Simulation summary

HSE06 gives the vacancy-fluorine pair (V$_\text{Si}$–F$_\text{i}$) in elemental silicon (Si) a net magnetic moment of the defect with charge +1 of 0 μ_B and a net magnetic moment of the defect with charge 0 of 1 μ_B. r²SCAN gives InZnZr$_4$ (C2/m) a worst-axis resistivity scaling figure of merit ρ$_0$ × λ of 27.7 ×10⁻¹⁶ Ω m².